MACE-MPA-0 (machine-learned potential) predicts that 3R delafossite YCuO2 has a cell volume V (hexagonal axes) of 191.0 Å³, a number of atoms in the cell of 12 and a volume per atom of 15.91 Å³.
DFT-PBEsol gives Li2AlGaO4 [Pc] a unit cell volume of 167.1 Å³ and a number of atoms in the cell of 16.
DFT-PBEsol gives pyrophanite (manganese metatitanate) (remark: not the ground state) a unit cell volume (hexagonal axes, 30 atoms) of 316.5 Å³.
DFT-PBEsol gives AuCu3 [I4/mmm] a conventional cell volume of 102.6 Å³ and a number of formula units Z of 2.
DFT (LDA) gives Bi2CdS4 [C2/m] a cell volume V (Z = 4) of 646.8 Å³.
DFT (LDA) gives Au3InBi2 [I4/mmm] a unit cell volume (12 atoms) of 282.7 Å³.
r²SCAN+rVV10 gives C16H12N2O4PbS [P-1] a volume of the unit cell of 719.3 Å³ and a number of formula units Z of 2.
PET-OMat-S (machine-learned potential) gives TiTaCN [R3m] a unit cell volume (hexagonal axes, Z = 3) of 126.5 Å³.
r²SCAN+U gives MnVO3-I a conventional cell volume (10 atoms) of 106.0 Å³.
DFT-PBE predicts that K2CoF4 (potassium tetrafluorocobaltate(II)) [Fmmm] has a conventional cell volume (28 atoms) of 448.2 Å³.
PET-MAD-S 1.6 (machine-learned potential) predicts that NbMo2Si6 [C2/m] has a unit cell volume (Z = 2) of 246.2 Å³ and a volume per atom of 13.68 Å³.
DFT-r2SCAN predicts that FeRu3Al12 [Amm2] has a volume of the conventional unit cell of 535.2 Å³, a number of formula units Z of 2 and a volume per atom of 16.72 Å³.